Computed values

a learned potential, harmonic, on a structure that the potential relaxed and DFT didn't gives tetragonal Ba4Sb2O [I4mm, No. 107] an upper-to-lower edge frequency ratio of the lowest phonon band gap (machine-learning potential, 1 if no gap) of 1.12, a ZPE (MLIP) of 20.2 meV/atom and a S_vib (298 K, MLIP) of 320.6 J/(mol K).

PET-MAD, harmonic, on a structure that the potential relaxed and DFT didn't gives tetragonal LuPt2Ga2 [I4/mmm, No. 139] an upper-to-lower edge frequency ratio of the lowest phonon band gap (machine-learning potential, 1 if no gap) of 1, a ZPE (MLIP) of 22.1 meV/atom and a S_vib (298 K, MLIP) of 211.5 J/(mol K).